Compound & Symmetry & Theory & Result \\
\hline
Sb2Sn4Zr3 & C2, No. 5 & r2SCAN & field gradient Vzz (Sb) -14.9 ×10²¹ V/m²; field gradient's asymmetry (Sb) 0.98; quadrupole coupling size (Sb) 196 MHz; highest NQR line (Sb) 51.9 MHz \\
CdK2O4Zr & P2/m, No. 10 & r2SCAN & field gradient Vzz (Cd) 12.8 ×10²¹ V/m²; field gradient's asymmetry (Cd) 0.05; field gradient Vzz (Zr) 9.16 ×10²¹ V/m²; field gradient's asymmetry (Zr) 0.50; quadrupole coupling size (Zr) 39.0 MHz; highest NQR line (Zr) 11.2 MHz \\
Br6Fr2Tc & Fm-3m, No. 225 & r2SCAN+rVV10 & field gradient Vzz (Br) 32.4 ×10²¹ V/m²; field gradient's asymmetry (Br) 0.00; quadrupole coupling size (Br) 242 MHz; highest NQR line (Br) 121 MHz \\
CuLiSe3Zr & P21/m, No. 11 & r2SCAN & field gradient Vzz (Li) 0.059 ×10²¹ V/m²; field gradient's asymmetry (Li) 0.29; quadrupole coupling size (Li) 0.057 MHz; highest NQR line (Li) 0.029 MHz; field gradient Vzz (Cu) 1.64 ×10²¹ V/m²; field gradient's asymmetry (Cu) 0.30 \\